First-principles data

| Compound | Symmetry | Method | Phonon contribution to the entropy (T = 50 K) [J/(mol K)] | Phonon contribution to the entropy (T = 100 K) [J/(mol K)] | Phonon contribution to the entropy (T = 200 K) [J/(mol K)] | Phonon contribution to the entropy (T = 298 K) [J/(mol K)] | Phonon contribution to the entropy (T = 600 K) [J/(mol K)] | Phonon contribution to the entropy (T = 1000 K) [J/(mol K)] | observed |
|---|---|---|---|---|---|---|---|---|---|
| Sr5OSe4 | I4, tetragonal | r2SCAN+rVV10 | 51 | 150 | 296 | 389 | 560 | 687 | - |
| SrIrP | P213, cubic | DFT (r2SCAN) | 12.6 | 36.9 | 75.0 | 101.1 | 151.2 | 188.7 | - |
| hexagonal pentatitanium trisilicide (Ti5Si3) | - | DFT (r2SCAN) | 4.8 | 34.4 | 112.0 | 176.0 | 304.0 | 404.0 | standard entropy = 218 J/(mol K) (hexagonal, 298 K) |
| Al2CS | P-4m2 | DFT (r2SCAN) | 1.6 | 10.4 | 36.8 | 62.8 | 120.8 | 169.2 | - |